First-principles data

Calculations on LaPdAuSn in P-6m2, no. 187 with r2SCAN yield an EFG tensor eigenvalue V_zz for Pd of 12.3 ×10²¹ V/m², a quadrupole asymmetry parameter for palladium of 0.00, a modulus of the palladium nuclear quadrupole coupling e²Qq/h of 196 MHz, a frequency of the uppermost Pd NQR line of 58.8 MHz, an EFG tensor eigenvalue V_zz for Sn of 11.5 ×10²¹ V/m² and a quadrupole asymmetry parameter for tin of 0.00.